Calculated properties

formula; space group; case; functional; remark; phonon-limited basal-plane resistivity at 300 K [μΩ-cm]; phonon contribution to the c-axis resistivity at 300 K [μΩ-cm]; e-ph coupling constant; electronic mean free path ℓ at 300 K [nm]; expt.
MgVGe; P4/nmm; -; r²SCAN; -; 41.41; 445.0; 0.655; 3.327; -
Au₂AgSn; I-4m2; -; r²SCAN; -; 13.21; 23.70; 0.512; 8.799; -
Ti3WC4; R-3m; -; r²SCAN; -; 38.78; 32.00; 0.943; 6.065; -
HfLi; P4/nmm; -; PBEsol; -; 28.88; 33.59; 0.329; 6.273; -
Sc3HfSb2C2; P3m1; -; r²SCAN; doubtful; 47.72; 199.0; 0.926; 2.858; -
body-centered cubic tungsten; -; uniaxial strain ∥ [111]: -0.5%; r²SCAN; -; 4.986; 4.937; 0.254; 19.57; "unstrained W (Im-3m): electron–phonon coupling constant 0.28 (by McMillan's formula); unstrained W (body-centered cubic, Im-3m): resistivity 5.5 μΩ cm"
ZrGa₂Al; I-4m2; -; r²SCAN; -; 12.38; 13.96; 0.284; 12.74; -
Pd₂NiSi₆; P-3m1; -; r²SCAN; -; 22.57; 31.23; 0.529; 6.441; -
BaAuSi2Ge; I4mm; -; r²SCAN; -; 14.97; 97.64; 0.452; 9.784; -
SrMgGa₂Al; I-4m2; -; r²SCAN; -; 11.58; 25.69; 0.248; 16.45; -